| Crystal | Space group | Case | experiment | Theory | γ [mJ/(mol K²)] |
|---|---|---|---|---|---|
| tetragonal Sr2Mo2NO5 | P4/mmm | - | - | PBEsol+DMFT | 8.35 |
| orthorhombic Ni5Al3 | Cmmm | +1% biaxial strain parallel to (100) | - | PBEsol+DMFT | 13.656 |
| NiAs-type TiAs | - | - | - | PBEsol+DMFT | 5.226 |
| tetragonal Ti2VPtN | P4/mmm | - | - | PBEsol+DMFT | 11.295 |
| monoclinic Pt3Ni7 | C2/m | (100) surface, slab thickness = 12.8 Å | - | PBEsol+DMFT | 122.9 |
| tetragonal CoAlGe | P4/nmm | (100) surface, slab thickness = 5.8 Å | - | PBEsol+DMFT | 11.424 |
| Ta2WMoCo8 | P3m1 | - | - | PBEsol+DMFT | 76.09 |
| Ta2Nb5 | I4/mmm | (110) surface, 6.9 Å film | - | PBEsol+DMFT | 22.498 |
| cubic Cu3AgV4O12 | Im-3 | - | - | PBEsol+DMFT | 106.34 |
| Zr4CoPd | P4/mmm | - | - | PBEsol+DMFT | 20.250 |
| rhombohedral PtCuO2 | R-3m | - | - | PBEsol+DMFT | 15.348 |
| tetragonal LaY2Co2B2O3 | I4/mmm | - | - | PBEsol+DMFT | 7.77 |
| Mo2Sb3 | R-3c | - | - | PBEsol+DMFT | 15.430 |
| orthorhombic Ti3CrCN | Amm2 | - | - | PBEsol+DMFT | 14.358 |
| orthorhombic Ca2Ru2Zn | Immm | - | - | PBEsol+DMFT | 5.705 |
| orthorhombic Co2Sn3Pb | Fmm2 | - | - | PBEsol+DMFT | 11.112 |
| trigonal Co2Pt | P-3m1 | +1% biaxial strain parallel to (0001) | - | PBEsol+DMFT | 52.23 |
| monoclinic Ir3Co4Ag | Cm | - | - | PBEsol+DMFT | 90.40 |
| tetragonal ordered Hf2.5Zr0.5Co2 | P4/mmm | (110) surface, slab thickness = 4.4 Å | - | PBEsol+DMFT | 11.740 |
| PtPd2Ni6 | C2/m | - | - | PBEsol+DMFT | 147.69 |
| TaNb2MoCo8 | P3m1 | - | - | PBEsol+DMFT | 83.09 |
| α-MoB2 | P6/mmm | - | MoB2 (phase not stated): Sommerfeld coefficient = 3.39 mJ/(mol K²) | PBEsol+DMFT | 4.125 |
| tetragonal FeIr2Rh | I-4m2 | - | - | PBEsol+DMFT | 31.096 |
| fcc Pd | - | - | Sommerfeld coefficient = 9.42 mJ/(mol K²) (low-temperature calorimetry) | PBEsol+DMFT | 6.780 |
| orthorhombic Ti3O4 | Fmmm | - | - | PBEsol+DMFT | 6.426 |
| tetragonal Sc2FeAlC | P4/mmm | - | - | PBEsol+DMFT | 9.405 |
| tetragonal VP | I41md | - | - | PBEsol+DMFT | 0.608 |
| ZrRuN | P4/nmm | - | - | PBEsol+DMFT | 6.387 |
| monoclinic Co2Ni3Pd3 | P2/m | -1% axial strain in the [010] direction | - | PBEsol+DMFT | 174.72 |
| monoclinic Hf2FeCo6 | C2/m | - | - | PBEsol+DMFT | 97.92 |
| tetragonal IrRh2Ga3 | P4/mmm | - | - | PBEsol+DMFT | 5.250 |
| hexagonal Hf2RuAl3 | P63/mmc | - | - | PBEsol+DMFT | 13.860 |